CaAg₆Si₂ [P4/mmm] / PBEsol / cell volume V (Z = 1) 159.8 Å³
HfMoC2 [R3m] / MACE-MPA-0 (machine-learned potential) / conventional cell volume (hexagonal axes, Z = 3) 170.3 Å³
gamma-CuI [F-43m] / PBEsol+U / unit-cell volume (Z = 4) 215.6 Å³
Sc₂GeSe₄ [R-3m] / r²SCAN+D3(BJ) / unit cell volume (hexagonal axes, 21 atoms) 536.2 Å³
B32 LiAl / HSE06 / volume of the conventional unit cell (Z = 8) 253.9 Å³
In₂SeS [Cm] / r²SCAN+D4 / unit-cell volume 225.7 Å³ / number of formula units Z 2
Cs₆TiS₄ [P6₃mc] / r²SCAN+rVV10 / cell volume 833.4 Å³ / number of atoms in the cell 22
PbTi₃O₇ [P2₁/m] / r²SCANh / volume of the conventional unit cell (22 atoms) 265.5 Å³
Rb₂NbHO₃ [I4mm] / HSE06 / cell volume V 234.9 Å³ / number of atoms in the cell 14
NaBaP₃O₉ [P2₁2₁2₁] / RPBE / volume of the conventional unit cell 880.3 Å³ / number of formula units Z 4
Mo₂Cr₃Fe [R-3m] / SCAN / unit-cell volume (hexagonal axes) 223.6 Å³ / number of formula units Z 3
Zr6Cr3Ir2Pt [Cmmm] / r²SCAN / conventional cell volume (Z = 2) 425.0 Å³
Rh2IrZn [Cm] / r²SCAN / unit-cell volume 110.2 Å³ / number of formula units Z 2
GaN [P42/mnm] / GFN1-xTB (tight binding) / volume of the conventional unit cell 108.9 Å³ / number of formula units Z 4 / volume per atom 13.61 Å³
SbSeS [C2/m] / PET-OMat-S+D3(BJ) (machine-learned potential) / volume of the conventional unit cell (Z = 8) 580.0 Å³
WReTe₄ [P-6m2] / rev-vdW-DF2 / conventional cell volume (6 atoms) 154.1 Å³